DFT results

Within DFT (r2SCAN), Sc3MgCo2 in P4/mmm is found to have a volume of the conventional unit cell of 110.2 Å³, a number of formula units Z of 1 and a volume per atom of 18.36 Å³. monoclinic benzene (C6H6) was studied in HSE06+D3, where its volume of the unit cell equals 228.8 Å³ and its number of formula units Z equals 2. SrCr3O4 in Pm-3n was studied in DFT (r2SCAN), where its unit cell volume (Z = 2) equals 198.2 Å³. Within DFT (r2SCAN), Cu3NbTeSe3 in R3m is found to have a unit cell volume (hexagonal axes) of 567.4 Å³ and a number of atoms in the cell of 24. Within BLYP, Co2SnGe2 in P-3m1 is found to have a unit cell volume (Z = 1) of 84.80 Å³ and a volume per atom of 16.96 Å³. Within DFT (r2SCAN), Pb3ZnSe4 in Amm2 is found to have a volume of the unit cell of 454.0 Å³, a number of formula units Z of 2 and a volume per atom of 28.38 Å³. Fe3RuGa2 in P1 was studied in DFT (PBEsol) (remark: doubtful: it relaxed to a cell whose proportions differ from the given one's by over 8%), where its unit cell volume (12 atoms) equals 148.4 Å³ and its volume per atom equals 12.37 Å³. Within r2SCAN+D4, Al2TaO5F in C2/m is found to have a unit cell volume (Z = 4) of 396.0 Å³. Within DFT (r2SCAN), Pt2P3S in P-1 is found to have a cell volume V (12 atoms) of 209.5 Å³. Within rigid-ion Morse (force field), titanium dioxide in P3_221 is found to have a unit cell volume (Z = 3) of 172.7 Å³. Within DFT (PBEsol), Al3B2As5 in Imm2 is found to have a volume of the unit cell (20 atoms) of 375.6 Å³. Within DFT (r2SCAN), double perovskite Sr2GdRuO6 is found to have a unit cell volume of 278.4 Å³, a number of formula units Z of 2 and a volume per atom of 13.92 Å³. Within AM05, W2MoAl in Ama2 is found to have a volume of the unit cell (16 atoms) of 241.0 Å³. KScO2 in Pna2_1 was studied in DFT (r2SCAN), where its volume of the conventional unit cell equals 289.9 Å³ and its number of formula units Z equals 4. Mg5Ga2Sn in I4/mcm was studied in DFT (r2SCAN), where its unit cell volume (32 atoms) equals 684.8 Å³. Within r2SCAN+rVV10, pyrite-type palladium diantimonide is found to have a conventional cell volume (12 atoms) of 274.1 Å³. CaHfPt2Sn in I-4m2 was studied in DFT (PBEsol), where its conventional cell volume equals 215.2 Å³ and its number of atoms in the cell equals 10. Zr4CN3 in Cmmm was studied in DFT (r2SCAN), where its conventional cell volume (16 atoms) equals 197.2 Å³. Sc3Ti5N8 in R-3m was studied in DFT (r2SCAN), where its unit cell volume (hexagonal axes, Z = 3) equals 487.1 Å³. Within DFT (r2SCAN), Nb4Ru3Mo2 in P-3m1 is found to have a volume of the conventional unit cell (Z = 1) of 143.7 Å³. CdHfF6 in Fm-3m was studied in r2SCAN+D3(BJ)-ATM, where its cell volume V equals 598.1 Å³ and its number of atoms in the cell equals 32. Within DFT (r2SCAN), Ta12InGa3SnC8 in P3m1 is found to have a unit cell volume (25 atoms) of 345.0 Å³ and a volume per atom of 13.80 Å³. Within r2SCAN+rVV10, ordered W0.5Mo0.5Te2 in P-6m2 is found to have a unit-cell volume of 154.7 Å³ and a number of atoms in the cell of 6. Within hybrid DFT (HSE06), CsKZn2O3 in Cm is found to have a unit-cell volume of 241.6 Å³, a number of formula units Z of 2 and a volume per atom of 17.26 Å³.